First-principles data

| Crystal | Symmetry | System | Method | Remark | Mean electron effective mass [m_e] |
|---|---|---|---|---|---|
| Na2N3Br | P4/mbm | - | mBEEF | - | 0.63 |
| CsYVCl6 | P312 | - | r2SCAN+U+rVV10 | - | 4.80 |
| AlH2Cl3 | Cmcm | - | r2SCAN+rVV10 | - | 0.86 |
| SnGe3S8 | C2/m | - | r2SCAN+D3(BJ) | doubtful | 0.43 |
| C14H15N3S | P-1 | - | r2SCAN+rVV10 | - | 2.00 |
| 2H-GeSi | - | - | DFT-r2SCAN | - | 0.27 |
| Sr2MgP2 | Cmc21 | - | DFT-PBEsol | - | 0.36 |
| Cs3KS2 | P-4m2 | - | DFT (LDA) | - | 0.34 |
| C5H4N2O3S2 | P-1 | -2.4% (001) biaxial strain | DFT-r2SCAN | - | 2.26 |
| Li2SrPbSb2 | P-3m1 | - | r2SCAN+rVV10 | - | 0.20 |
| cubic sodium tantalum oxide | Pm-3m | - | HISS | - | 0.42 |
| Ag2CaSrCl6 | R3 | - | DFT (LDA) | - | 0.38 |
| MgNiGe2O6 | C2/c | - | r2SCAN+U | - | 0.38 |
| As4Se4Br3Cl | Cm | - | TASK | - | 0.48 |
| Cs2RbCaF5 | Immm | - | DFT-r2SCAN | - | 0.53 |
| K2ZrRe2N6 | C2/m | - | DFT-r2SCAN | - | 0.56 |